Calculated properties

Li3Sb (Fm-3m)
functional: DFT-PBEsol
orientationally averaged effective hole mass (harmonic average): 0.278 m_0

ordered Al0.5Ga0.5Cl3 (C2, #5), 2D sheet, 1 monolayer
functional: PBE+D3(BJ)
cleavage energy E_cl: 0.18 J/m^2

Cu2SnS3 (dicopper tin trisulfide) (Imm2, #44)
functional: DFT-HSE06
theoretical smallest valence-to-conduction band separation at the same k-point: 0.51 eV

zirconium titanium iodide (Zr2TiI6) (P-1, #2)
functional: r²SCAN+rVV10
mass density: 5.43 g/cc
energy above the lowest-energy combination of other phases: 77 meV per atom
E_coh: 3.77 eV per atom